Crystal; Symmetry; Case; Theory; Remark; Result
BaCaGeS4; P21/m; hole-type charge carriers; HSE06 + spin-orbit coupling; -; "maximum PF/τ at 300 K 11 ×10¹⁰ W/(m K² s); maximum PF/τ at 600 K 20 ×10¹⁰ W/(m K² s); maximum PF/τ at 900 K 28 ×10¹⁰ W/(m K² s)"
Ti8Sn2C3N3; P-3m1; -; r2SCAN; -; "NN Ti–C separation 2.07 angstrom; NN Ti–N separation 2.10 angstrom; NN Ti–Sn separation 2.93 angstrom"
Ca8NiCu2; C2/m; -; r2SCAN+rVV10; -; mean atomic volume 33 Å^3/atom
Rb2TlFeO4; I-4; -; r2SCAN+U; -; "hull distance 54 meV atom⁻¹; density 5.54 g/cm^3; formation energy with SOC -1.428 eV atom⁻¹"
yttrium disulfide (YS2); P21/c; -; r2SCAN; -; "Fröhlich coupling constant α for electrons 0.889; polaronic binding energy of a conduction electron 30 meV; electron polaron effective mass 0.46 mₑ; hole polaron coupling constant (Froehlich alpha) 1.13; polaron binding energy for holes 39 meV; m* (hole polaron) 0.58 mₑ"
Sr2YVO6; C2/m; -; r2SCAN; -; "elastic tensor component C11 270 GPa; elastic tensor component C12 78.4 GPa; elastic tensor component C13 110 GPa; elastic tensor component C22 251 GPa; elastic tensor component C23 121 GPa; elastic tensor component C33 253 GPa"
BaPd2Se4; P21/m; -; r2SCAN+rVV10; -; "electron DOS effective mass 0.81 mₑ; 300 K effective density of conduction-band states N_C 1.8e+19 cm^-3; energy separation between the two lowest conduction bands 0.92 eV; hole eff. mass 1.3 mₑ; hole density-of-states effective mass 1.8 mₑ; valence band effective density of states N_v at 300 K 6.1e+19 cm^-3"
tantalum monoxide (TaO); R-3m; same cell size and shape as VO; HSE06; without LO-TO splitting; highest optical phonon frequency at Γ 746 cm⁻¹
SiO2(001) (I-42d)/cubic BAs(110) heterojunction; -; -; r2SCAN+rVV10 with HSE06 band edges; -; "valence band offset ΔE_v (positive if lower in BAs) -4.44 eV; conduction band offset ΔE_c (positive if lower in BAs) 1.63 eV"
BaYPuO6; P-31c; -; r2SCAN; -; "magnitude of m_s(Pu) with SOC 1.06 Bohr magnetons; net spin magnetic moment including spin–orbit interaction 0.96 μB per formula unit"
Pt3Ir2Co5; P3m1; -; vdW-DF-cx; -; "density of states N(E) averaged over approximately E_F ± 0.2 eV 1.254 states/eV per atom; spin polarization near E_F -13.83 %; maximum atom-resolved spin moment 1.780 Bohr magnetons"
SrLaCuO4; I4mm; -; r2SCAN; -; "elastic tensor component C11 271 GPa; elastic tensor component C12 64.2 GPa; elastic tensor component C13 101 GPa; elastic tensor component C33 252 GPa; elastic tensor component C44 76.6 GPa; elastic tensor component C66 70.0 GPa"
Nb4WCr3N4; Amm2; +0.5% [100] uniaxial strain; PBEsol; -; computed bandgap 0.0 eV
TiMoGe2Si2; C2; -; PBEsol; without LO-TO splitting; highest optical phonon frequency at Γ 402 cm⁻¹
RbHg2UCl6; P-3m1; -; r2SCAN+rVV10; -; "magnitude of the Cl quadrupole coupling constant 9.10 MHz; highest ν_NQR(Cl) 4.58 MHz"
YZr2Ni9; P4/mmm; -; r2SCAN; -; "bare intraband plasma frequency ħω_p 3.36 eV; smallest eigenvalue of the unscreened plasma frequency tensor 3.17 eV; lowest plasmon excitation energy 9.86 eV; solar energy absorption of an opaque layer 42 %; light transmittance τ_v of a 10 nm layer 11 %; energy width ΔE of the hyperbolic window 0.00 eV"